| Formula | Space group | Theory | Remark | Result |
|---|---|---|---|---|
| MnP2S6 | R3, #146 | r2SCAN+rVV10 | - | E_exf 16.7 meV/Å²; exfoliation energy per atom 55 meV atom⁻¹; ionization potential (IP) of the isolated layer 6.43 eV; electron affinity of the monolayer 5.63 eV |
| PdSrBa2 | Immm, #71 | r2SCAN+rVV10 | - | E_exf 38.2 meV/Å²; exfoliation energy per atom 268 meV atom⁻¹; monolayer density of states at the Fermi level 1.03 per eV per atom; work function of the layer 2.22 eV; layer thickness between outermost atomic planes 4.23 angstrom |
| SiH | P-3m1, #164 | r2SCAN+rVV10 | - | E_exf 8.8 meV/Å²; exfoliation energy per atom 28 meV atom⁻¹; ionization potential (IP) of the isolated layer 5.28 eV; electron affinity of the monolayer 2.85 eV |
| BiGdTe3 | R3m, #160 | r2SCAN+rVV10 | - | E_exf 21.6 meV/Å²; exfoliation energy per unit area without the van der Waals term 7.36 meV/Å² |
| TiSe2 | P-3m1, #164 | r2SCAN+rVV10 | - | E_exf 21.6 meV/Å²; exfoliation energy per atom 78 meV atom⁻¹; monolayer density of states at the Fermi level 0.21 per eV per atom; band overlap energy of an isolated layer 0.23 eV; work function of the layer 5.46 eV |
| PaGa2TlCl8 | P2/m, #10 | r2SCAN+rVV10 | - | E_exf 9.9 meV/Å²; exfoliation energy per atom 59 meV atom⁻¹; exfoliation energy E_exf with the layer frozen at its bulk geometry 11.9 meV/Å² |
| PdTaSe5 | Cmcm, #63 | r2SCAN+rVV10 | - | E_exf 19.6 meV/Å²; exfoliation energy per atom 69 meV atom⁻¹; monolayer density of states at the Fermi level 0.16 per eV per atom; work function of the layer 5.50 eV; layer thickness between outermost atomic planes 3.95 angstrom |
| Ba8Pd2As | P-1 | r2SCAN+rVV10 | - | E_exf 50.4 meV/Å²; exfoliation energy per atom 289 meV atom⁻¹; monolayer density of states at the Fermi level 0.67 per eV per atom; vacuum potential jump across the isolated layer 0.06 eV; single-layer total magnetization 2.62 μB per formula unit |
| CuPtSr2 | R3m, #160 | r2SCAN+rVV10 | - | E_exf 41.5 meV/Å²; exfoliation energy per atom 169 meV atom⁻¹; monolayer density of states at the Fermi level 0.54 per eV per atom; work function of the layer 2.87 eV; single-layer total magnetization 0.39 μB per formula unit |
| VS2 | R-3m, #166 | r2SCAN+rVV10 | - | E_exf 21.4 meV/Å²; exfoliation energy per atom 65 meV atom⁻¹; exfoliation energy from a more stable stacking 23.8 meV/Å²; ionization potential (IP) of the isolated layer 5.72 eV |
| GaGeTe | R-3m | r2SCAN+D4 | - | E_exf 14.0 meV/Å² |
| Pd3Te4 | P-3m1, #164 | r2SCAN+rVV10 | - | E_exf 53.4 meV/Å²; exfoliation energy per unit area without the van der Waals term 30.1 meV/Å² |
| SnSrBr4 | C2/m, #12 | r2SCAN+rVV10 | - | E_exf 9.9 meV/Å²; exfoliation energy per atom 56 meV atom⁻¹; exfoliation energy from a more stable stacking 10.6 meV/Å² |
| Cr2VO8 | C2/m | r2SCAN+rVV10 | - | E_exf 21.7 meV/Å²; exfoliation energy per unit area without the van der Waals term 7.2 meV/Å² |
| Nb2Se | P4/nmm, #129 | r2SCAN+rVV10 | - | E_exf 33.6 meV/Å²; exfoliation energy per atom 64 meV atom⁻¹; monolayer density of states at the Fermi level 0.73 per eV per atom; work function of the layer 4.03 eV; layer thickness between outermost atomic planes 7.19 angstrom |
| Ta2Te | P4/nmm | r2SCAN+rVV10 | - | E_exf 32.8 meV/Å²; exfoliation energy per unit area without the van der Waals term 9.45 meV/Å² |
| ErW(CN)8·4H2O | P4/nmm, #129 | r2SCAN+rVV10 | 4f levels left out | E_exf 44.2 meV/Å²; exfoliation energy per atom 79 meV atom⁻¹; exfoliation energy E_exf with the layer frozen at its bulk geometry 84.0 meV/Å²; ionization potential (IP) of the isolated layer 6.87 eV |
| Ti3SBr7 | P3m1, #156 | r2SCAN+U+rVV10 | - | E_exf 13.8 meV/Å²; exfoliation energy per atom 60 meV atom⁻¹; vacuum potential jump across the isolated layer 0.21 eV; single-layer total magnetization 3 μB per formula unit; layer thickness between outermost atomic planes 2.99 angstrom |
| HfMnSe3 | Ama2, #40 | r2SCAN+rVV10 | - | E_exf 16.7 meV/Å²; exfoliation energy per atom 42 meV atom⁻¹; exfoliation energy from a more stable stacking 17.8 meV/Å²; ionization potential (IP) of the isolated layer 5.97 eV |
| Ni5TaTe2 | I4/mmm, #139 | r2SCAN+D4 | - | E_exf 29.3 meV/Å²; exfoliation energy per unit area without the van der Waals term 11.0 meV/Å² |
| AlOCl | Pca21, #29 | r2SCAN+rVV10 | - | E_exf 11.0 meV/Å²; exfoliation energy per atom 25 meV atom⁻¹; ionization potential (IP) of the isolated layer 8.47 eV; electron affinity of the monolayer 3.41 eV; layer thickness between outermost atomic planes 5.49 angstrom |
| C26H22Ag2F14O4S2 | P-1, #2 | r2SCAN+rVV10 | - | E_exf 10.1 meV/Å²; exfoliation energy per atom 8 meV atom⁻¹; ionization potential (IP) of the isolated layer 5.25 eV; electron affinity of the monolayer 1.88 eV |
| Ca(NH2SO3)2·4H2O | C2/c, #15 | r2SCAN+rVV10 | - | E_exf 30.1 meV/Å²; exfoliation energy per atom 49 meV atom⁻¹; exfoliation energy E_exf with the layer frozen at its bulk geometry 39.2 meV/Å²; ionization potential (IP) of the isolated layer 6.72 eV |
| MnGe3I8 | R-3m | r2SCAN+U+rVV10 | - | E_exf 13.1 meV/Å²; exfoliation energy per atom 67 meV atom⁻¹; exfoliation energy from a more stable stacking 13.3 meV/Å² |
| CdI2-type HfTe2 | - | r2SCAN+D4 | - | E_exf 15.0 meV/Å²; exfoliation energy per unit area without the van der Waals term 5.1 meV/Å² |
| SnS | Pnma, #62 | r2SCAN+rVV10 | - | E_exf 31.2 meV/Å²; exfoliation energy per atom 137 meV atom⁻¹; ionization potential (IP) of the isolated layer 4.95 eV |
| HgSeCl | P-1 | r2SCAN+rVV10 | - | E_exf 25.0 meV/Å²; exfoliation energy per atom 123 meV atom⁻¹; exfoliation energy E_exf with the layer frozen at its bulk geometry 31.3 meV/Å² |